First-principles data

## Cs₂KPaS₄ [P2/m]
r²SCAN+rVV10 results
field gradient Vzz (K): -2.01 ×10²¹ V/m²
field gradient's asymmetry (K): 0.85
quadrupole coupling size (K): 2.94 MHz
highest NQR line (K): 1.64 MHz
field gradient Vzz (Pa): 31.1 ×10²¹ V/m²
field gradient's asymmetry (Pa): 0.86